DFT-r2SCAN run on ScKS2 in R-3m, No. 166 finished: volume of the unit cell (hexagonal axes, Z = 3) = 275.9 Å³, volume per atom = 22.99 Å³
GAM run on ordered In0.75Al0.25P0.75As0.25 in Amm2, No. 38 finished: volume of the unit cell = 411.1 Å³, number of atoms in the cell = 16
DFT-r2SCAN run on VZr2SrN5 in P6_3/mmc, No. 194 finished: volume of the unit cell = 229.3 Å³, number of atoms in the cell = 18
DFT-r2SCAN run on In3TlS5 in C2/m, No. 12 finished: volume of the unit cell = 875.5 Å³, number of atoms in the cell = 36, volume per atom = 24.32 Å³